Within DFT-PBEsol, P substituting for S in V5S4 (I4/m) (1 in 12) is found to have an electronic DOS in a window of about ±0.4 eV centered on the Fermi energy of 0.608 states/eV per atom.

Within r²SCAN+U shifted to the HSE06 gap, CeTa3O9 (C2/m) is found to have a refractive index at 589 nm in a direction 40° from the a axis of 2.16, a refractive index at 37° from [001] at a wavelength of 589 nm of 2.20 and a n (E ∥ b, λ = 589 nm) of 2.26.

Mg3Ag7Zn2 (I4/mmm, no. 139) was studied in DFT-r2SCAN, where its resistivity–mean free path product along the worst axis equals 10.5 ×10⁻¹⁶ Ω m².

Fe2Ni (Cmcm, no. 63) was studied in DFT-r2SCAN, where its average interband contribution to Im(ε) in the 800–2500 nm range equals 27.

Sc5MgZn3 (P63/mcm, no. 193) was studied in DFT-r2SCAN, where its resistivity–mean free path product along the worst axis equals 23.2 ×10⁻¹⁶ Ω m².

Within DFT-r2SCAN, the (010) surface of M-YTaO4 (C2/c, no. 15) is found to have a surface IP of 7.88 eV.

Ru2CrGa (Fm-3m, no. 225) was studied in DFT-r2SCAN, where its g(EF) equals 1.47 per eV per atom.

SrPdAg3 (P21/m, no. 11) was studied in DFT-r2SCAN, where its 4d-projected local density of states at the Fermi level per eV per strontium atom equals 0.38, its 4d-projected local density of states at the Fermi level per eV per palladium atom equals 0.15 and its 4d-projected local density of states at the Fermi level per eV per silver atom equals 0.035.

The (001) surface of AgMg2GaSe4 (I-42m) (ending in half a plane of Mg over 2 Se, from the bulk band edges) was studied in r²SCAN+rVV10, where its surface IP equals 7.01 eV.

Within DFT-r2SCAN, Ca5Mg2In (Pbam) is found to have a g(EF) of 0.76 per eV per atom.

Within DFT-HSE06, a lithium interstitial in LiBeP (P4/nmm, no. 129) is found to have a charge-state transition level (+/0) referenced to the VBM of 1.75 eV and a donor ionization energy (+/0) of 0.02 eV.

C11H19NO (P21, no. 4) was studied in r²SCAN+rVV10, where its average Bader charge of C equals 0.06 e, its average Bader charge of H equals 0.09 e, its average Bader charge of O equals -1.19 e and its average Bader charge of N equals -1.12 e.

PtSn3O5 (P21/c, no. 14) was studied in r²SCAN+rVV10, where its density ρ equals 8.77 g cm⁻³, its signed distance to the hull of all other phases (positive above) equals 56 meV atom⁻¹, its energy of cohesion equals 5.07 eV/atom and its electronic DOS g(EF) equals 0.10 per eV per atom.

Zn3GaAl4 (R-3m, no. 166) was studied in DFT-r2SCAN, where its rms Fermi velocity equals 14.18 10⁵ m/s, its unscreened plasma frequency along a equals 10.31 eV, its ħω_p,b equals 10.31 eV and its ħω_p,c equals 11.00 eV.

Cr2NiPt9 (P4/mmm, no. 123) was studied in DFT-r2SCAN, where its theoretical energy gap including spin-orbit interaction equals 0.00 eV.

W4Nb3Mo (Cm, no. 8) was studied in SevenNet-l3i5 (machine-learned potential), where its mean atomic volume equals 16.8 A^3/atom.